| Formula | Space group | Method | Remark | Result |
|---|---|---|---|---|
| Ga5Al3As4Sb4 | Cm | LDA | - | unit-cell volume (32 atoms) 801.5 Å³ |
| Sn5S6 | C2/m, no. 12 | r²SCAN | - | unit cell volume (Z = 2) 588.9 Å³ |
| SrAgAuGe2 | I-4m2 | r²SCAN | - | cell volume 213.9 Å³; number of atoms in the cell 10 |
| Ga2BN3 | Imm2, no. 44 | GGA-PBEsol | - | unit cell volume (Z = 2) 111.5 Å³ |
| Hf3Nb3Ru10B4 | Amm2, no. 38 | r²SCAN | - | unit cell volume 542.8 Å³; number of atoms in the cell 40; volume per atom 13.57 Å³ |
| LaRhSb | P-62m, no. 189 | GGA-PBE | - | cell volume V (Z = 3) 213.4 Å³ |
| TlFe(SeO3)2 | R3, no. 146 | GGA-PBE | - | volume of the unit cell (hexagonal axes) 537.0 Å³; number of formula units Z 3 |
| Mg4ZnCd3Te8 | C2 | r²SCAN | - | conventional cell volume (32 atoms) 1075 Å³ |
| ZnGaGeN3 | C2221, no. 20 | HSE | - | cell volume (Z = 4) 272.2 Å³ |
| Ba3PI3 | Pm-3m, no. 221 | r2SCAN+rVV10 | - | unit cell volume 315.0 Å³; number of formula units Z 1; volume per atom 45.00 Å³ |
| Cu2IrHg | P4/mmm, no. 123 | PET-OMAD-S (machine-learned potential) | - | unit-cell volume (4 atoms) 56.13 Å³ |
| Ni4V2O9 | P-3c1, no. 165 | r2SCAN+U | - | cell volume V 291.0 Å³; number of atoms in the cell 30; volume per atom 9.700 Å³ |
| CsTaOBrF3 | P1, no. 1 | r2SCAN+D3(BJ) | - | unit cell volume 159.7 Å³; number of atoms in the cell 7 |
| Li2SnS3 | C2/c, no. 15 | r2SCANh | - | cell volume V (Z = 8) 870.7 Å³ |
| Zr4Pt2NiPd | Pm, no. 6 | HSE | - | cell volume V 147.0 Å³; number of atoms in the cell 8; volume per atom 18.38 Å³ |
| LiMgAs | Pnma, no. 62 | HSE06+D3 | - | conventional cell volume (Z = 4) 191.4 Å³; volume per atom 15.95 Å³ |
| potassium iron trifluoride (KFeF3) | P4/mmm, no. 123 | GGA-PBEsol | - | unit cell volume (Z = 1) 68.58 Å³ |
| LaY2Fe4Ni5 | C2, no. 5 | GGA-PBEsol | - | conventional cell volume (Z = 2) 349.5 Å³ |
| Sr2C3ON4(CO3) | P1 | r2SCAN+rVV10 | - | unit cell volume (Z = 1) 168.0 Å³ |
| CrSiF6 | P-1, no. 2 | r2SCAN+U | - | cell volume 93.92 Å³; number of atoms in the cell 8 |
| Pm3Sm5N8 | R-3m | r²SCAN | - | cell volume V (hexagonal axes) 782.9 Å³; number of atoms in the cell 48; volume per atom 16.31 Å³ |
| BaRh2Cu | R-3m, no. 166 | rev-vdW-DF2 | - | unit cell volume (hexagonal axes, 12 atoms) 270.9 Å³; volume per atom 22.58 Å³ |
| Fe3Al | Fm-3m | GGA-PBEsol | - | volume of the unit cell 183.8 Å³; number of formula units Z 4 |
| CsKCd2Cl4Br2 | I4/mmm, no. 139 | r2SCAN+D4 | - | unit-cell volume 598.0 Å³; number of formula units Z 2 |
| Mo2Co3Al | Cmmm, no. 65 | MACE-MPA-0 (machine-learned potential) | - | unit-cell volume (12 atoms) 151.5 Å³ |
| rhombohedral potassium niobium oxide | - | r2SCAN+D3(BJ) | - | conventional cell volume (hexagonal axes, 15 atoms) 193.0 Å³; volume per atom 12.86 Å³ |
| InGa3N2As2 | P3m1 | PET-MAD-S 1.6 (machine-learned potential) | - | unit cell volume 141.0 Å³; number of formula units Z 1 |
| Ga2AlNAs2 | Cm, no. 8 | MACE-MPA-0 (machine-learned potential) | - | volume of the unit cell 227.0 Å³; number of formula units Z 2; volume per atom 18.92 Å³ |
| Cd5SSe3Te | R3m | LDA | - | cell volume (hexagonal axes, 30 atoms) 834.4 Å³; volume per atom 27.81 Å³ |
| CuHg2GaSe3S | P1, no. 1 | GGA-PBEsol | - | cell volume 191.8 Å³; number of formula units Z 1 |
| Sr2As2O2S3 | C2/m, no. 12 | GGA-PBEsol | - | unit-cell volume (Z = 2) 355.5 Å³; volume per atom 19.75 Å³ |
| As2S2Se | I41md, no. 109 | PET-OMat-S+D3(BJ) (machine-learned potential) | doubtful: it relaxed to a cell whose proportions differ from the given one's by over 8% | unit cell volume 495.8 Å³; number of formula units Z 4 |